Simulation summary

Formula  Symmetry  Method  Remark  Result
TiRbCsO3  C2/c  DFT-r2SCAN  -  unit-cell volume (Z = 4) 463.7 Å³
V3Sc2Si4  P2_1/c  DFT-r2SCAN  -  unit-cell volume 266.9 Å³; number of atoms in the cell 18; volume per atom 14.83 Å³
Cu2AgSb  F-43m  DFT (LDA)  -  unit-cell volume 249.4 Å³; number of formula units Z 4
NbTa2YO6  Cmcm  DFT-PBEsol  -  unit-cell volume 500.8 Å³; number of formula units Z 4
h-BN-type ZnO  P6_3/mmc  PET-MAD-S 1.6 (machine-learned potential)  -  unit-cell volume 45.08 Å³; number of formula units Z 2
Zn4Ag3Cu2  C2/m  DFT-r2SCAN  -  unit-cell volume (Z = 2) 259.7 Å³; volume per atom 14.43 Å³
NiCo2FeN  P4/mmm  TM  -  unit-cell volume 50.88 Å³; number of atoms in the cell 5
Al4NP3  R3m  DFT-r2SCAN  -  unit-cell volume (hexagonal axes) 428.3 Å³; number of formula units Z 3
ZrMg6Ca  P4/mmm  DFT-r2SCAN  -  unit-cell volume (8 atoms) 194.5 Å³
ZnMg2O3  C2/m  DFT-r2SCAN  -  unit-cell volume 226.4 Å³; number of atoms in the cell 24
orthorhombic SiS2  -  BLYP  it relaxed far from the starting structure  unit-cell volume (12 atoms) 1089 Å³
NbAgS2  P6_3/mmc  r2SCAN+rVV10  -  unit-cell volume 150.8 Å³; number of atoms in the cell 8
TiMg2O4  Pbam  PET-MAD-S 1.6 (machine-learned potential)  -  unit-cell volume (Z = 2) 142.5 Å³
Li8S3O  Pm-3m  DFT-PBE  -  unit-cell volume (12 atoms) 162.7 Å³; volume per atom 13.55 Å³
ordered InSb0.5As0.5  P1  PET-OMat-S (machine-learned potential)  -  unit-cell volume 395.8 Å³; number of atoms in the cell 12
Ag16Sn7IrTe8S16  Fmm2  r2SCAN+rVV10  -  unit-cell volume (Z = 4) 5057 Å³
chalcopyrite CdSiP2  -  MS1  -  unit-cell volume 341.3 Å³; number of atoms in the cell 16
SnCdTeSe  P-6m2  vdW-DF-C09  -  unit-cell volume 284.7 Å³; number of atoms in the cell 8
ordered OsSi0.75Ge0.25  R3  PET-OMAD-S (machine-learned potential)  -  unit-cell volume (hexagonal axes, 24 atoms) 327.6 Å³
AlPSiS  P3m1  HSE06+D3(BJ)  -  unit-cell volume (Z = 1) 80.77 Å³
GeGaSbSe  P3m1  r2SCAN+D3(BJ)-ATM  -  unit-cell volume 109.9 Å³; number of atoms in the cell 4
SnCdAsSb  I2_12_12_1  DFT-r2SCAN  -  unit-cell volume 505.2 Å³; number of atoms in the cell 16
Mn5Si3-type Zr5Si3  P6_3/mcm  DFT-r2SCAN  -  unit-cell volume 308.6 Å³; number of atoms in the cell 16
In3TlP4  P-43m  r2SCAN+rVV10  -  unit-cell volume (Z = 1) 207.1 Å³